Computed values

AuKSe in Cmcm by r²SCAN+rVV10 => maximum phonon frequency 246 1/cm, highest Γ-point LO phonon wavenumber 246 1/cm
Mg2O3Zn in P-3m1 by r2SCAN => maximum phonon frequency 689 1/cm, highest Γ-point LO phonon wavenumber 689 1/cm, arithmetic mean of the phonon frequencies 357 1/cm, first-moment Debye temperature 685 K, maximum phonon gap 0 1/cm, zero-point energy (ZPE) 66.4 meV/atom
AsCdGePSn in P1 by r2SCAN (remark: may be too low, without LO-TO splitting) => maximum phonon frequency 329 1/cm
Se4Sr5Te in I4/m by r²SCAN+rVV10 => maximum phonon frequency 200 1/cm, highest Γ-point LO phonon wavenumber 200 1/cm, arithmetic mean of the phonon frequencies 115 1/cm, first-moment Debye temperature 220 K, maximum phonon gap 0 1/cm, zero-point energy (ZPE) 21.3 meV/atom
B3Ca4DyO10 in Cm by r2SCAN => maximum phonon frequency 1369 1/cm, highest Γ-point LO phonon wavenumber 1365 1/cm, arithmetic mean of the phonon frequencies 465 1/cm, first-moment Debye temperature 891 K, maximum phonon gap 280 1/cm, zero-point energy (ZPE) 86.4 meV/atom
Al2BaGeS6 in P1 by r2SCAN => maximum phonon frequency 505 1/cm, highest Γ-point LO phonon wavenumber 505 1/cm, arithmetic mean of the phonon frequencies 243 1/cm, first-moment Debye temperature 466 K, maximum phonon gap 80 1/cm, zero-point energy (ZPE) 45.1 meV/atom
Ba4HfS6 in R-3c by r²SCAN+rVV10 => maximum phonon frequency 328 1/cm, arithmetic mean of the phonon frequencies 158 1/cm, first-moment Debye temperature 303 K, maximum phonon gap 24 1/cm, zero-point energy (ZPE) 29.4 meV/atom, heat capacity per unit mass at constant volume and 298 K 0.281 J/(g K)
In7Sr11 in Fm-3m by r2SCAN => maximum phonon frequency 167 1/cm, arithmetic mean of the phonon frequencies 80 1/cm, first-moment Debye temperature 154 K, maximum phonon gap 21 1/cm, zero-point energy (ZPE) 15.0 meV/atom, heat capacity per unit mass at constant volume and 298 K 0.250 J/(g K)